formula  symmetry  theory  energy above the hull (EAH) [meV/atom]  density of states at the Fermi energy [per eV per atom]  unrenormalized Sommerfeld coefficient γ$_0$ [mJ/(mol K²)]  D$_{calc}$ [g/cc]
KCrBr2F  P4/mmm  r2SCAN+U+rVV10  9  0.10  1.10  3.86